Calculated properties

With r2SCAN+rVV10, we obtain for the cesium silver thorium sulfide CsAgThS₃ (Cmcm, #63) a nearest neighbours (Ag–S) of 2.51 Å, a nearest neighbours (Th–S) of 2.81 Å and a nearest neighbours (Cs–S) of 3.49 Å.
With r2SCAN+rVV10, we obtain for CaY₂Se₂S₂ (P2/m, #10) a gap slope with pressure of -33.2 meV/GPa, a calculated gap slope with log volume of 1.64 eV, a calculated least direct gap slope with log volume of 1.78 eV and a hydrostatic bulk modulus of 49.4 GPa.
With r2SCAN meta-GGA, we obtain for Mg₄HfPd₅ intermetallic (P4/mmm, #123) an interband ε2 (0.5 eV) of 93, an interband ε2 (0.75 eV) of 33, an interband ε2 (1 eV) of 17, an interband ε2 (1.25 eV) of 11, an interband ε2 (1.5 eV) of 7.8 and an interband ε2 (2 eV) of 8.5.
With r2SCAN meta-GGA, we obtain for Y4PtAg3 (Pmm2) a permittivity at 633 nm (ε1) of -8.5 and a permittivity at 633 nm (ε2) of 9.7.
Calculations on the lanthanum copper telluride LaCuTe₂ (P2/m, #10) with r2SCAN+rVV10 yield a mean on site force constant (La) of 104 N/m, a mean on site force constant (Cu) of 50 N/m and a mean on site force constant (Te) of 93 N/m.
Calculations on As on the S site in skutterudite Ge₃Ir₂S₃ (Wyckoff position 18f (0.05, 0.6, 0.1), at the chemical potential limit most favorable to the defect) with r2SCAN with HSE06 band edges yield a formation energy with Fermi level at valence band top (charge 0) of 0.51 eV and a formation energy with Fermi level at valence band top (charge -1) of 0.52 eV.
With r2SCAN+rVV10, we obtain for C2/m CuAl(001) on Pa-3 PtAs2(100) a shortest distance across of 2.25 Å and an interface dipole of -0.70 eV.
Calculations on the (1 1 0) surface plane of barium bismuth indium sulfide Ba₂BiInS₅ (Cmc2₁, #36) with r2SCAN+rVV10 yield a surface energy of 0.74 J/m².
Calculations on the cobalt tin sulfide CoSnS (Pmn2₁, #31) with r2SCAN meta-GGA yield an electrons per atom (filled shells, S 3p) of 4.5 and a band centre from the Fermi level (filled shells, S 3p) of -4.62 eV.
Calculations on Ca₂Pt₂Al₃Sn intermetallic (Cm, #8) with r2SCAN meta-GGA yield a mean Bader basin volume (Ca) of 13.9 Å³, a mean Bader basin volume (Pt) of 35.1 Å³, a mean Bader basin volume (Al) of 12.9 Å³ and a mean Bader basin volume (Sn) of 26.8 Å³.
Calculations on the cesium indium antimonide CsInSb₄ (C2, #5) (temperature: 600, bands: hse06, carriers: electrons, doping: 19) with perturbation theory (r2SCAN) yield an electronic permittivity, as AMSET was given it of 10.3.
With vdW-DF-cx, we obtain for the yttrium platinum antimonide YPtSb (F4̄3m, #216) a formation energy of -1.21 eV per atom.
Calculations on MnSi2 (P4/mmm) with r2SCAN meta-GGA yield a states at the Fermi level per eV per atom of its element (Mn 3d) of 0.82 and a states at the Fermi level per eV per atom of its element (Si 3p) of 0.090.
With r2SCAN meta-GGA, we obtain for the calcium manganese sulfide Ca₅MnS₆ (C2/m, #12) a rms displacement at 298 K (S, a) of 0.089 Å, a rms displacement at 298 K (S, b) of 0.089 Å and a rms displacement at 298 K (S, c) of 0.089 Å.
With r2SCAN+U, we obtain for the yttrium nickel cobalt oxide Y₂NiCoO₆ (R3̄, #148) a shear modulus of 53.7 GPa, a Young's modulus of 147 GPa, a Poisson ratio of 0.37, a density of 6.13 g/cm³, a hydrostatic bulk modulus of 180 GPa and a universal anisotropy index of 3.0.
With GW (G₀W₀@r2SCAN), we obtain for the zirconium platinum gallium antimonide Zr₂Pt₂GaSb (I4̄2d, #122) a calculated band gap of 1.35 eV.
With HISS, we obtain for TiTaGaC (P-3m1) (-3% biaxial strain in the (0001) plane) a density of states within about 0.2 eV of the Fermi level of 0.186 states/eV per atom, an energy relative to the unstrained cell of 36.66 meV/atom and a mean in-plane stress, positive in tension of -15.14 GPa.
With Eliashberg theory (on r2SCAN's linear response, with PBEsol's spin-orbit correction), we obtain for the yttrium telluride YTe (P6₃/mmc, #194) (spin-orbit: if heavy) a superconducting temperature by isotropic Eliashberg theory of 0.2 K, a superconducting temperature by anisotropic Eliashberg theory in r2SCAN, with any correction for spin-orbit coupling of 0.2 K, an electron-phonon coupling λ of 0.39, a logarithmic mean energy of the phonons that couple in r2SCAN, with any correction for spin-orbit coupling of 10.9 meV, a Sommerfeld coefficient γ in r2SCAN, with any correction for spin-orbit coupling of 4.17 mJ/(mol K²) and a London penetration depth without defects in r2SCAN, with any correction for spin-orbit coupling of 68 nm. Experimentally, YTe (Fm-3m) has a superconducting temperature of 1.02 K.
Calculations on GaSb(110) on a Rb₂PtS₂(011) substrate, lattice match 2 with r2SCAN+rVV10 yield a work of separation of 0.244 J/m², a shortest distance across of 3.56 Å and an interface dipole of 1.29 eV.
Calculations on CeWO5 (C2/c) with r2SCAN shifted to the HSE06 gap yield an onset of direct absorption at 1 per μm of 3.07 eV, a calculated onset above band gap of 0.30 eV, an onset of direct absorption at 10 per μm of 3.57 eV, a direct absorption at 589 nm of 0.00 per μm and an efficiency of an ideal solar cell 0.5 μm thick by direct absorption of 3.5 %.
Calculations on holes in CuBS2 (P21) with r2SCAN with spin–orbit coupling (remark: The undoped crystal's own electrons and holes change the coefficient by 10 μV/K or more up to 10¹⁸ per cm³ at 900 K, and the second set's often at heavier doping and lower temperature too. Those values hang on the gap, and on giving electrons and holes the same relaxation time. r2SCAN usually makes a gap too narrow. HSE06 gives these bands a gap of 1.96 eV) yield a Seebeck coefficient at 600 K (doping 1e+18 per cm³) of 769 μV/K, a Seebeck coefficient at 600 K (doping 1e+19 per cm³) of 570 μV/K, a Seebeck coefficient at 600 K (doping 1e+20 per cm³) of 374 μV/K and a Seebeck coefficient at 600 K (doping 1e+21 per cm³) of 188 μV/K.
Calculations on InGaAs₂(001) [zincblende (100)] on an InAs(100) substrate, lattice match 4 with r2SCAN+rVV10 yield a shortest distance across of 2.63 Å.
Calculations on the scandium rhodium germanide ScRh₄Ge₆ (I4̄2m, #121) with r2SCAN meta-GGA yield an elastic constant (C11) of 250 GPa, an elastic constant (C12) of 93.7 GPa, an elastic constant (C13) of 102 GPa, an elastic constant (C33) of 255 GPa, an elastic constant (C44) of 66.0 GPa and an elastic constant (C66) of 32.5 GPa.
With r2SCAN with spin–orbit coupling, we obtain for the yttrium indium chloride YInCl₄ (C2/c, #15) a valence spin splitting of 0.00 meV, a valence spin splitting coefficient α of 0.00 eV Å, a conduction spin splitting of 0.00 meV and a conduction spin splitting coefficient α of 0.00 eV Å.
With r2SCAN meta-GGA, we obtain for the rubidium platinum hydride Rb₂PtH₄ (P4₂/mnm, #136) a net magnetic moment of 0.00 μB per atom.
With r2SCAN meta-GGA, we obtain for Sn₂PSe (R3̄m, #166) a width of hyperbolic range of 0.00 eV and a mean interband ε2 from 800 to 2500 nm of 4.0.
With MACE-MPA-0 (machine-learned potential), we obtain for MnPd2PtNi4 (P4/mmm) a lowest optical phonon at the zone centre (negative if imaginary) of 105.0 cm⁻¹.
Calculations on MgNa2SnS4 (I-4) with DFT (PBEsol) yield an elastic Debye temperature of 194.3 K.
Calculations on Nb₄VMn₅ intermetallic (P4/mmm, #123) with WC yield a density of states within about 0.2 eV of the Fermi level of 0.368 states/eV per atom.
With r2SCAN+rVV10, we obtain for C₈H₁₄F₂O₅ (P1̄, #2) a volume of 8.3 Å³ per atom.
Calculations on SrCu₄TiO(PO₄)₄ (P42₁2, #90) with r2SCAN and HSE06 yield a highest polar longitudinal frequency of 1196 cm-1.
Calculations on the strontium platinum phosphide SrPt₂P₂ (P4/nmm, #129) with r2SCAN meta-GGA yield a nearest neighbours (Pt–P) of 2.42 Å and a nearest neighbours (Sr–P) of 3.20 Å.